CuAu-I Ga0.5Al0.5As / HSE06 with spin-orbit coupling / CBM k-linear spin-splitting strength (HSE06+SOC) 0.10 eV Å / HSE06 overall share of conduction-band-edge spins along a single axis 50 % / offset of the smallest direct gap above the band gap from the HSE06 hybrid functional with spin-orbit interaction 0.10 eV / valley splitting Δ_v of the valence band edge at the HSE06 level 0.000 meV / HSE06 Rashba fraction of the CBM spin texture 100 % / relative weight of the Rashba component in the HSE06 valence-band-edge spin texture 0.00 %